Simulation summary

Formula & Space group & Case & observed & Functional & Result \\
\hline
As1 B2 N1 & P$\bar{4}$m2, no. 115 & - & - & PBEsol & mean linear thermal expansion coefficient at 300 K 5.075 10⁻⁶/K; mean Grüneisen parameter at 300 K 1.198; heat capacity at constant pressure at 300 K 60.04 J/(mol K); entropy at 298.15 K 43.72 J/(mol K) \\
beta-tin & I4$_{1}$/amd, no. 141 & mu star: 0.09 & Sommerfeld coefficient 1.8 mJ/(mol K²) (normal state, low-temperature calorimetry) & PBEsol, with the coupling to phonons & Sommerfeld coefficient γ 1.93 mJ/(mol K²) \\
Al(OH)F$_{2}$·H$_{2}$O & Cmc2$_{1}$, no. 36 & - & - & r2SCAN+rVV10, harmonic & ratio of the lowest phonon gap's upper edge to its lower (1 if there is no gap) by r2SCAN 1.09; zero-point energy by r2SCAN 163.7 meV per atom; vibrational entropy at 298 K by r2SCAN 87.2 J/(mol K) \\
tetragonal barium peroxide (BaO2) & - & - & standard entropy 93.1 J/(mol K) (298 K), heat capacity 66.9 J/(mol K) (298 K) & PBEsol, harmonic & ratio of the lowest phonon gap's upper edge to its lower (1 if there is no gap) by PBEsol 2.62; zero-point energy by PBEsol 45.5 meV per atom; vibrational entropy at 298 K by PBEsol 92.4 J/(mol K); harmonic heat capacity at 298 K by PBEsol 64.8 J/(mol K) \\
NaTl3Se4 & I422 & element: Na & - & PBEsol, harmonic & ratio of the lowest phonon gap's upper edge to its lower (1 if there is no gap) by PBEsol 1.13; zero-point energy by PBEsol 17.0 meV per atom; vibrational entropy at 298 K by PBEsol 403.2 J/(mol K); mean frequency of Na's vibrations by PBEsol 85 cm⁻¹; mean force constant of Na by PBEsol 10 N/m \\
B1 In3 P4 & P$\bar{4}$3m, no. 215 & - & - & PET-OMAD-S (machine-learned potential) & mean linear thermal expansion coefficient at 300 K 5.177 10⁻⁶/K; mean Grüneisen parameter at 300 K 0.743; heat capacity at constant pressure at 300 K 172.32 J/(mol K); entropy at 298.15 K 219.44 J/(mol K) \\
wurtzite boron phosphide (BP) & - & 4 GPa & BP (F-43m) at ambient pressure: standard entropy 27 J/(mol K) & PBEsol & entropy at 298.15 K 19.650 J/(mol K) \\
Al5 Ce4 Ni15 & Cmmm, no. 65 & - & - & a learned potential, harmonic, on a structure that the potential relaxed and DFT didn't & ratio of the lowest phonon gap's upper edge to its lower (1 if there is no gap) by a learned potential 1; zero-point energy by a learned potential 34.6 meV per atom; vibrational entropy at 298 K by a learned potential 751 J/(mol K) \\
B1 Ga1 P2 & P$\bar{4}$m2, no. 115 & - & - & PET-OMAD-S (machine-learned potential) & mean linear thermal expansion coefficient at 300 K 4.623 10⁻⁶/K; mean Grüneisen parameter at 300 K 0.769; heat capacity at constant pressure at 300 K 77.04 J/(mol K); entropy at 298.15 K 74.84 J/(mol K) \\
C2 Co1 Sc1 & Amm2, no. 38 & - & - & r2SCAN, quasi-harmonic to first order, at constant pressure, with the electrons' part, if any & heat capacity at constant pressure at 300 K by r2SCAN 73.6 J/(mol K) \\
rock-salt zirconium monocarbide (ZrC) & - & - & linear thermal expansion coefficient 6.6 10⁻⁶/K (ceramic, mean up to this temperature), heat capacity 37.8 J/(mol K) (B1), standard entropy 33.3 J/(mol K) (cubic, 298 K) & PET-OMAD-S (machine-learned potential) & mean linear thermal expansion coefficient at 300 K 4.339 10⁻⁶/K; mean Grüneisen parameter at 300 K 1.203; heat capacity at constant pressure at 300 K 38.22 J/(mol K); entropy at 298.15 K 34.78 J/(mol K) \\
F6 Li3 Mo1 & R3, no. 146 & - & - & a learned potential, quasi-harmonic to first order, at constant pressure, on a structure that the potential relaxed and DFT didn't & heat capacity at constant pressure at 300 K by a learned potential 215 J/(mol K) \\
gamma-titanium aluminide (TiAl) & P4/mmm, no. 123 & - & TiAl (δ): standard entropy 52.3 J/(mol K) (298 K); TiAl (L1_0, P4/mmm): linear thermal expansion coefficient 11 10⁻⁶/K & PBEsol & lowest optical phonon at the zone centre (negative if imaginary) 270.4 cm⁻¹; mean linear thermal expansion coefficient at 300 K 9.223 10⁻⁶/K; mean Grüneisen parameter at 300 K 1.387; heat capacity at constant pressure at 300 K 46.14 J/(mol K); entropy at 298.15 K 48.32 J/(mol K) \\
rock-salt tin arsenide (SnAs) & Fm$\bar{3}$m, no. 225 & - & - & PBEsol & mean linear thermal expansion coefficient at 300 K 15.59 10⁻⁶/K; mean Grüneisen parameter at 300 K 2.003; heat capacity at constant pressure at 300 K 50.50 J/(mol K); entropy at 298.15 K 84.84 J/(mol K) \\
N1 Ru1 V1 & P4/nmm, no. 129 & - & - & PET-OMAD-S (machine-learned potential) & lowest optical phonon at the zone centre (negative if imaginary) 83.24 cm⁻¹; mean linear thermal expansion coefficient at 300 K 8.294 10⁻⁶/K; mean Grüneisen parameter at 300 K 2.273; heat capacity at constant pressure at 300 K 60.75 J/(mol K); entropy at 298.15 K 63.18 J/(mol K) \\
Cd1 Pb2 S2 Se1 & P$\bar{3}$m1, no. 164 & - & - & PBEsol & entropy at 298.15 K 268.20 J/(mol K) \\